Calculations on Zn₃SeTe₂ (#25) with HSE06 yield a calculated smallest valence-to-conduction band gap at the same k-point of 1.878 eV.
With HSE06, we obtain for a (100)-oriented AgSrTeF surface (#129) (thickness t = 10.7 Å) a calculated smallest valence-to-conduction band gap at the same k-point of 1.374 eV.
With GW (G0W0@r2SCAN), we obtain for SnTeS₄ (#2) (biaxially strained by -0.5% in the (100) plane) a calculated smallest valence-to-conduction band gap at the same k-point of 1.501 eV.
With HSE06+D3, we obtain for C₅BCl₂MnO₅ (#43) (2 GPa) a calculated smallest valence-to-conduction band gap at the same k-point of 5.010 eV.
With HSE06, we obtain for HgPb₄S₃Se₂ (#160) a calculated smallest valence-to-conduction band gap at the same k-point of 1.092 eV.
With DSH, we obtain for PbBaO₃ (#12) a calculated smallest valence-to-conduction band gap at the same k-point of 3.718 eV.
With HSE06+D3, we obtain for C₁₄H₁₄Cl₂N₂O₄Pt (#15) a calculated smallest valence-to-conduction band gap at the same k-point of 3.353 eV.
With PBEsol, we obtain for K₂CsAsO₄ (#121) (10 GPa) a calculated smallest valence-to-conduction band gap at the same k-point of 4.273 eV.
With BLYP, we obtain for hexagonal La₂O₃ (#164) (+2% strain applied along the [11-20] axis) a calculated smallest valence-to-conduction band gap at the same k-point of 4.083 eV. When La2O3 (C-form, Ia-3) is measured, the optical gap is 5.6 eV (film, onset of strong absorption, UV absorption edge).
Calculations on Zn₂PbCs₂S₄ (#12) (+1.6% biaxial (001) strain at constant perpendicular cell length) with SCAN yield a calculated smallest valence-to-conduction band gap at the same k-point of 2.040 eV.
Calculations on C₄H₄TlI₃N₂ (#2) (uniaxial ε_[010] = +1.5%, ε⊥ = 0) with PBE0+SOC yield a calculated smallest valence-to-conduction band gap at the same k-point of 3.450 eV.
With PBEsol, we obtain for KLiZnSe2 (I-4m2) a calculated smallest valence-to-conduction band gap at the same k-point of 1.858 eV.
With HSE06, we obtain for Zn₃Ca₂S₃Te₂ (#160) a calculated smallest valence-to-conduction band gap at the same k-point of 1.498 eV.
Calculations on In₂CaTe₄ (#82) with DD-r2SCANH yield a calculated smallest valence-to-conduction band gap at the same k-point of 2.313 eV.
Calculations on Mg₄Te₃O (#215) with HSE06 yield a calculated smallest valence-to-conduction band gap at the same k-point of 1.202 eV.
With QSGW, we obtain for SiSe₂ (#122) a calculated smallest valence-to-conduction band gap at the same k-point of 4.083 eV.
With r2SCAN+D3(BJ), we obtain for SeS (#1) (+3% biaxial (010) strain at constant perpendicular cell length) (remark: doubtful: it relaxed to a cell whose proportions differ from the given one's by over 8%) a calculated smallest valence-to-conduction band gap at the same k-point of 1.553 eV.
With vdW-DF3-opt1, we obtain for VCu₂NaSe₄ (#111) a calculated smallest valence-to-conduction band gap at the same k-point of 0.848 eV.
With TPSSh, we obtain for Cd2SeTe (P3m1) a calculated smallest valence-to-conduction band gap at the same k-point of 0.974 eV.
Calculations on Th₃S₃H₃IBr₂ (#8) with HSE06+D3(BJ) yield a calculated smallest valence-to-conduction band gap at the same k-point of 4.298 eV, a VRH shear modulus G of 25.14 GPa, a VRH-averaged elastic modulus E of 62.69 GPa and a Poisson's ratio νH in the Hill approximation of 0.247.
With HSE06, we obtain for a (11-20)-oriented ZnSnSbBi surface (#160) (thickness t = 9.1 Å) a calculated smallest valence-to-conduction band gap at the same k-point of 0.467 eV.
Calculations on ZrBa₂GeO₆ (#225) with HSE06 yield a calculated smallest valence-to-conduction band gap at the same k-point of 5.757 eV.
Calculations on cubic double perovskite NbAlSr₂O₆ with r2SCANh yield a calculated smallest valence-to-conduction band gap at the same k-point of 4.339 eV.
Calculations on the (001) surface of ScMoO4F (C2/m) (14.8 Å film) with LDA yield a calculated smallest valence-to-conduction band gap at the same k-point of 3.759 eV.
Calculations on CuBiSeTe (#166) with evGW@r2SCAN yield a calculated smallest valence-to-conduction band gap at the same k-point of 0.764 eV.
Calculations on ordered Sc₀.₂₅Ga₀.₂₅Al₀.₅N (#156) (+1% strain applied along the [0001] axis) with HSE06 yield a calculated smallest valence-to-conduction band gap at the same k-point of 4.282 eV.
Calculations on AlGa₂PSb₂ (#156) with r2SCAN yield a calculated smallest valence-to-conduction band gap at the same k-point of 0.531 eV.
Calculations on ordered Hf₀.₂₅Zr₀.₇₅Se₃ (#8) with HSE06+D3 yield a calculated smallest valence-to-conduction band gap at the same k-point of 1.391 eV.
With HSE06, we obtain for InAcLi₂Se₃S (#8) a calculated smallest valence-to-conduction band gap at the same k-point of 3.340 eV and a direction-averaged hole mass mh (harmonic mean) of 0.661 m₀.
With HSE06, we obtain for ordered Mg₀.₁₂₅Zn₀.₈₇₅O (#156) (biaxially strained by +1.5% in the (0001) plane) a calculated smallest valence-to-conduction band gap at the same k-point of 2.819 eV.
Calculations on InScF₄ (#15) with HSE06 yield a calculated smallest valence-to-conduction band gap at the same k-point of 3.771 eV.
Calculations on C₁₀H₂₄P₂O₄ (#12) (-2% strain applied along the [001] axis) with RS-DDH yield a calculated smallest valence-to-conduction band gap at the same k-point of 7.092 eV.